Calculated properties

Task: estimate the r2SCAN+rVV10 result for ZrHg [P4/mmm, No. 123].
Answer: volume of the conventional unit cell (Z = 1) 42.10 Å³

Task: estimate the HSEsol result for TiMnAu₆ [C2/m, No. 12].
Answer: volume of the conventional unit cell (Z = 2) 265.5 Å³ and volume per atom 16.59 Å³

Task: estimate the mBEEF result for VAu₃ [P4/mmm, No. 123] (remark: not the ground state; doubtful).
Answer: volume of the conventional unit cell 63.69 Å³, number of formula units Z 1 and volume per atom 15.92 Å³

Task: estimate the PBEsol result for Ni₂AuAl [P4/mmm, No. 123].
Answer: volume of the conventional unit cell (Z = 1) 50.62 Å³

Q: What does SevenNet-0 (machine-learned potential) give for B20 MnSi [P213]?
A: The volume of the conventional unit cell (8 atoms) is 92.70 Å³.

Q: What does PBE give for HfGa₄ [P4/nmm, No. 129]?
A: The volume of the conventional unit cell (10 atoms) is 177.8 Å³.

Q: What does PBE give for ScInN₂ [P4/mmm, No. 123]?
A: The volume of the conventional unit cell is 49.36 Å³, the number of formula units Z is 1 and the volume per atom is 12.34 Å³.

Task: estimate the PBEsol result for RbLi₂BN₂ [I4/mmm, No. 139].
Answer: volume of the conventional unit cell 146.6 Å³, number of formula units Z 2 and volume per atom 12.22 Å³

Task: estimate the LDA result for CdRhNiPb [F4̄3m, No. 216].
Answer: volume of the conventional unit cell 253.1 Å³, number of formula units Z 4 and volume per atom 15.82 Å³

Q: What does r2SCAN give for LiGdW₂B₆ [Pm, No. 6]?
A: The volume of the conventional unit cell (10 atoms) is 110.4 Å³ and the volume per atom is 11.04 Å³.

Task: estimate the MACE-MPA-0 (machine-learned potential) result for InNbO₄ (indium niobate) [P4̄m2, No. 115].
Answer: volume of the conventional unit cell (6 atoms) 69.95 Å³

Task: estimate the r2SCAN result for B₅As₂P₃ [R3m, No. 160].
Answer: volume of the conventional unit cell (hexagonal axes, Z = 3) 374.0 Å³